First-principles data

| Crystal | Functional | Result |
|---|---|---|
| GaSb/AlAs0.125P0.25Sb0.625, (001) orientation, at the in-plane lattice constant of GaSb | HSE06+SOC | Ev(GaSb) - Ev(AlAs0.125P0.25Sb0.625) 0.572 eV; calculated band gap Eg of GaSb 0.589 eV; calculated band gap Eg of AlAs0.125P0.25Sb0.625 1.170 eV |
| Ba0.5Sr0.5Sn0.25Ti0.75O3/PbTiO3, (001) orientation, at the in-plane lattice constant of PbTiO3 | a dielectric-dependent hybrid+SOC | Ev(Ba0.5Sr0.5Sn0.25Ti0.75O3) - Ev(PbTiO3) -1.078 eV; calculated band gap Eg of Ba0.5Sr0.5Sn0.25Ti0.75O3 3.632 eV; calculated band gap Eg of PbTiO3 2.467 eV |